Li<sub>4</sub>SeBr<sub>2</sub> [No. 160] by r2SCAN, of the electrons alone -> birefringence 0.012, refractive index 1.786
KCuSe [No. 194] by r2SCAN -> density 4.18 g/cm³, cohesive energy 3.23 eV/atom
Ce<sub>5</sub>Ru<sub>3</sub>Al<sub>2</sub> [No. 199] by r2SCAN -> net magnetic moment 0.4 μB/atom
antiferroelectric PbZrO<sub>3</sub> by r2SCAN, averaged at 300 K -> mean hole mass 0.87 mₑ
alpha-BiI [C2/m], gap: HSE06, wavelength: 589, thickness: 500 by r2SCAN+D4 with independent particles and HSE06's gap, where absorption reaches 1 per μm -> photon energy at which absorption reaches 1 per μm 1.33 eV
NiVF<sub>4</sub> [No. 65], start: HSE06 by spin-polarised G₀W₀@HSE06 -> margin from the conduction edge up to the lowest empty d level by G0W0 from HSE06 0.20 eV
MgPd2Sn2 [P3m1] by r2SCAN -> volume 20 Å³/atom
KSb<sub>3</sub>O<sub>4</sub>Br<sub>2</sub> [No. 38] by r2SCAN, static, by perturbation theory -> static d for like polarisations in the best direction 16.37 pm/V, powder's static d 13.19 pm/V
SrCr<sub>2</sub>As<sub>2</sub> [No. 139] by r2SCAN -> net magnetic moment 0.0 μB/atom
CsWO<sub>2</sub>N [No. 57] by r2SCAN -> shear modulus 12 GPa, Young's modulus 29 GPa
Ag<sub>3</sub>AsSe<sub>3</sub> [No. 161] by HSE06 -> computed least direct gap 1.88 eV
NaLiMnSe2 [P3m1] by r2SCAN+rVV10 -> volume 21 Å³/atom
La<sub>3</sub>O<sub>2</sub>NBr<sub>2</sub> [No. 156] by r2SCAN+rVV10 -> density 5.72 g/cm³, energy above competing phases 122 meV/atom, cohesive energy 6.04 eV/atom
TaNbN<sub>2</sub> [No. 187] by r2SCAN (remark: doubtful) -> density of states within about 0.2 eV of the Fermi level 0.045 states/eV per atom
14H-SiC [P3m1] by PBE -> static dielectric constant 10; vs experimental value: SiC (phase not stated, 6-layer polytype): static permittivity = 9.7 (given for both 3C and 6H polytypes)
zinc-blende ZnS [No. 216] by PBE+D3(BJ) -> computed smallest direct gap 2.102 eV; vs experimental value: band gap = 3.54 eV (β, 300 K)
3R-GaSe, 2D sheet, 4-layer slab by MACE-MPA-0+D3(BJ) (machine-learned potential) -> cleavage energy 0.3 J/m2
Co<sub>3</sub>Pt<sub>4</sub>In [No. 123] by r2SCAN -> formation energy -0.2 eV/atom
ZrPd<sub>2</sub> [No. 139] by r2SCAN -> shear modulus 31 GPa, Young's modulus 87 GPa
Mn<sub>4</sub>Co<sub>3</sub>Ir<sub>5</sub>Ga<sub>4</sub> [No. 215] by r2SCAN -> density 12.74 g/cm³, cohesive energy 5.06 eV/atom, states at Fermi level 0.265 per eV per atom
Ba<sub>2</sub>Pd<sub>2</sub>Tl [No. 71] by r2SCAN+rVV10 -> largest atomic moment 0.05 μB, magnetisation 0.04 T, size of the spin polarisation at Fermi level 21 %, lead of parallel spins over the best other order 4.4 meV per magnetic atom
Li<sub>6</sub>Rh<sub>7</sub>Al<sub>16</sub> [No. 225] by r2SCAN -> density 4.44 g/cm³, cohesive energy 4.34 eV/atom, states at Fermi level 0.343 per eV per atom
zinc-blende BAs, under 3 GPa by PBE+D3(BJ) -> computed band gap 1.2 eV; vs experimental value: BAs (zincblende, F-43m) at ambient pressure: band gap = 1.82 eV
RuO2 [P42/mnm] by PBEsol -> resistivity times mean free path, ρλ (along c) 11.15 10⁻¹⁶ Ω m²